Compound, Space group, Case, Method, Debye characteristic temperature from elastic data [K]
monoclinic BiYTl2S4, "P2/m, No. 10", constrained to the K2YBiS4 lattice, r²SCAN, 224.9
VRu2Si, P4/mmm, -, r²SCAN, 536.7
monoclinic In2MgSe2S2, "C2, No. 5", -, r²SCAN, 222.3
trigonal Ag3Sc2YS6, "P31m, No. 157", -, HSE06, 272.1